DFT results

compound; symmetry; theory; elastic constant (C11) [GPa]; elastic constant (C12) [GPa]; elastic constant (C13) [GPa]; elastic constant (C33) [GPa]; elastic constant (C44) [GPa]; elastic constant (C66) [GPa]
Zr₁₀MoBi₅ intermetallic; I422; r²SCAN; 194; 85.4; 62.6; 166; 36.2; 72.6